Crystal, Space group, Theory, Result
monoclinic BeInCl3, "C2/m, no. 12", r2SCAN+rVV10, volume of the unit cell (20 atoms) 483.2 Å³
V4SeS3, Cmcm, DFT (r2SCAN), volume of the unit cell 522.9 Å³; number of formula units Z 4